Calculated properties

Within r2SCAN, BiAlV2O8 (P-3m1) is found to have a 6s-projected electron count per Bi site in the occupied bands of 1.8, a mean energy of the filled bismuth 6s states measured from the valence band edge of -8.38 eV, a 6p-projected electron count per Bi site in the occupied bands of 1.1, a mean energy of the filled bismuth 6p states measured from the valence band edge of -3.88 eV, a 3p-projected electron count per Al site in the occupied bands of 0.6 and a mean energy of the filled aluminum 3p states measured from the valence band edge of -4.30 eV. Within r2SCAN+rVV10, cubic InAs (110) covered by cubic KHgF3 (110) is found to have a W_sep of 1.35 J/m^2, a closest atomic contact across the interface of 2.04 Å and an interface dipole potential of 1.37 eV. Zn as a dilute alloying solute in Y5Ru2 (C2/c) was studied in r2SCAN (remark: it replaces Ru; with a chemical potential of -0.91 eV for the replaced atom), where its E_sol relative to the pure solute element equals -0.32 eV. ScFe2 (Fd-3m) was studied in r2SCAN, where its single-crystal elastic constant C11 equals 181 GPa, its single-crystal elastic constant C12 equals 78.9 GPa and its single-crystal elastic constant C44 equals 76.9 GPa. Ca3SrNb2O9 (P-3m1) was studied in optB86b-vdW (remark: doubtful: it includes the strain energy of another functional's geometry), where its formation energy from the elements equals -3.0 eV per atom. Within PBEsol, Cd2SrWO6 (C2/m) is found to have a bulk modulus B0 of 119 GPa. Li2RhPtCd2In2 (P-4m2) was studied in r2SCAN, where its formation energy from the elements equals -0.5 eV per atom. Within r2SCAN, Sr2Ca3Pd2 (C2/m) is found to have a rigidity modulus of 12.5 GPa, a modulus of elasticity of 32.2 GPa, a Poisson's ratio ν of 0.29, a volumetric mass density of 3.68 g/cm³, a K of 23.7 GPa and a universal anisotropy of 1.4. Within HSE06, CsNbF6 (R-3) is found to have a calculated energy band gap of 7.7 eV. Within r2SCAN, La4CoSn (F-43m) is found to have a volume of 30 A^3/atom. Within r2SCAN+rVV10, Cs2InSb (Amm2) is found to have a calculated SOC-corrected minimum direct gap of 0.27 eV. Mg3BN3 (P4/mmm) ((001) plane strained biaxially by +0.8%) was studied in MN12-SX, where its calculated energy band gap equals 1.3 eV.